DFT results

* BiVO3 (P21/c): r2SCAN+U distance to the next valence band of its spin 0.14 eV
* Cr2VS4 (Cm): DFT-r2SCAN distance to the next valence band of its spin 0.10 eV
* trigonal RbNaTcBr₆ (P3̄1c, trigonal): r2SCAN+rVV10 distance to the next valence band of its spin 0.00 eV
* Na3Sc3MoO8 (C2/m): r2SCAN+U distance to the next valence band of its spin 0.07 eV
* monoclinic CsGd(NH₂)₄ (Cc, monoclinic): DFT-r2SCAN distance to the next valence band of its spin 0.01 eV
* triclinic NiRhSe₆ (P1̄, triclinic): DFT-r2SCAN distance to the next valence band of its spin 0.19 eV
* monoclinic Fe₂O(PO₄) (C2/c, monoclinic): r2SCAN+U distance to the next valence band of its spin 1.26 eV
* tetragonal TbMnO₄ (I4₁/amd, tetragonal): r2SCAN+U distance to the next valence band of its spin 0.10 eV